First-principles data

r2SCAN shifted to the HSE06 gap gives F3Ga (No. 204) a direct-transition absorption onset at α = 10 × 10⁴ cm⁻¹ of 8.41 eV, a direct absorption coefficient at 589 nm of 0.00 per μm and an ideal solar cell efficiency for a 0.5 μm thick absorber with direct absorption only of 0.0 %.

r²SCAN predicts that B2BaBe2F2MgO6 (No. 165) has a V/N of 10.0 Å^3/atom.

r²SCAN predicts that Ge2NbSb2Ti (No. 99) has a ⟨ε2^inter⟩ (800–2500 nm) of 17.

GGA-PBEsol gives O2Pu2Te (No. 164) a magnetic moment per atom of 2.00 μ_B/atom.

HSE predicts that Ge2SnTe2Ti (No. 99) has a lowest zone-center optical phonon frequency (negative if imaginary) of 32.52 cm^-1.

r2SCAN+rVV10 predicts that ordered Rb0.5Na0.5TlI2 (No. 10) has an E_f of -1.12 eV per atom.

r²SCAN gives B4Co4MgSc (No. 123) a Sc 3d PDOS per atom integrated over occupied states of 1.8, a DOS-weighted average of E − EF over occupied Sc 3d states of -3.21 eV, a Co 3d PDOS per atom integrated over occupied states of 7.9, a DOS-weighted average of E − EF over occupied Co 3d states of -2.29 eV, a B 2p PDOS per atom integrated over occupied states of 2.7 and a DOS-weighted average of E − EF over occupied B 2p states of -3.95 eV.

r²SCAN gives MgSc2Zn8 (No. 71) a principal component of the electric field gradient at the scandium site of 1.12 ×10²¹ V/m², a Sc quadrupolar asymmetry parameter ηQ of 0.52, a Sc quadrupolar coupling constant CQ (absolute value) of 5.97 MHz, a highest NQR transition frequency for Sc of 1.24 MHz, a principal component of the electric field gradient at the magnesium site of 0.69 ×10²¹ V/m² and a Mg quadrupolar asymmetry parameter ηQ of 0.43.

r²SCAN gives Al4Fe17Ga4V7 (No. 139) a mass density of 7.25 g/cm^3, an energy above the convex hull of competing phases of 35 meV atom⁻¹ and an atomisation energy per atom of 4.48 eV per atom.

r²SCAN predicts that Ne_i^0 in ordered LaHf0.5Zr0.5Pt (No. 15) (supercell size: 24 atoms) has a density of states N(E) averaged over approximately EF ± 0.4 eV of 0.790 states/eV per atom.

r²SCAN predicts that RbSb(SO4)F2 (Pna21) has an electron Fröhlich coupling constant of 15.0, a hole Fröhlich coupling constant of 9.23 and an averaged LO-phonon energy ELO of 40 meV.

r2SCAN+rVV10 gives Cl8In2KU (No. 10) an electron mass 13° off the [101] direction of 2.5 mₑ and a [10−1]-direction electron mass of 5.5 mₑ.

PET-OMAD-S+D3(BJ) (machine-learned potential) predicts that Sn4HfS4Se6 (P3m1) has a lowest zone-center optical phonon frequency (negative if imaginary) of 17.52 cm^-1.

r²SCAN gives Fe2MnSi (No. 225) (uniaxially strained by +1.5% along [001]) a calculated bandgap of 0.00 eV.

r2SCAN+rVV10 gives GePb2S5Sb (No. 36) a Pb 6s projected DOS at the Fermi level (states/eV per Pb atom) of 0.004, a Pb 6p projected DOS at the Fermi level (states/eV per Pb atom) of 0.072, a Ge 4s projected DOS at the Fermi level (states/eV per Ge atom) of 0.093, a Ge 4p projected DOS at the Fermi level (states/eV per Ge atom) of 0.074, a Sb 5s projected DOS at the Fermi level (states/eV per Sb atom) of 0.006 and a Sb 5p projected DOS at the Fermi level (states/eV per Sb atom) of 0.29.

HSE06 with spin–orbit coupling predicts that holes in InGeTe3 (R-3) has a peak thermoelectric power factor per relaxation time at 300 K of 11 ×10¹⁰ W/(m K² s), a peak thermoelectric power factor per relaxation time at 600 K of 26 ×10¹⁰ W/(m K² s) and a peak thermoelectric power factor per relaxation time at 900 K of 34 ×10¹⁰ W/(m K² s).

r2SCAN+rVV10 predicts that Cs5NpO5 (No. 12) has a Np–O nearest-neighbor distance of 2.01 Å and a Cs–O nearest-neighbor distance of 2.93 Å.

r²SCAN predicts that BaBeF4 (Pnma) has an elastic tensor component C11 of 107 GPa, an elastic tensor component C12 of 47.6 GPa, an elastic tensor component C13 of 44.4 GPa, an elastic tensor component C22 of 82.2 GPa, an elastic tensor component C23 of 33.9 GPa and an elastic tensor component C33 of 115 GPa.

PET-OMat-S (machine-learned potential) predicts that Pd3Sr2 (No. 71) has an E_f of -0.61 eV per atom.

r²SCAN gives Ga3NiPd4Sr2 (No. 115) a principal component of the electric field gradient at the strontium site of 1.02 ×10²¹ V/m², a Sr quadrupolar asymmetry parameter ηQ of 0.10, a Sr quadrupolar coupling constant CQ (absolute value) of 7.54 MHz, a highest NQR transition frequency for Sr of 1.26 MHz, a principal component of the electric field gradient at the nickel site of -0.76 ×10²¹ V/m² and a Ni quadrupolar asymmetry parameter ηQ of 0.00.

r²SCAN predicts that a dilute La solute in Zr6Co16Si7 (Fm-3m) (remark: it replaces Zr) has a ΔH_sol at saturation of 1.51 eV and a solute misfit volume of 8.8 Å³ per solute atom.

r2SCAN+rVV10 gives HgI2O2Ra2 (No. 12) an E_f of -1.98 eV per atom.

r2SCAN+rVV10 predicts that the (0 0 1) surface plane of C13H10CdFNO5 (No. 2) (H termination above CHF, 2 C and 2 C, from the bulk band edges) has a surface electron affinity χ of 2.72 eV.

r²SCAN gives Ga9Rh2Sc3 (No. 71) a density of states at the Fermi level of 0.31 per eV per atom.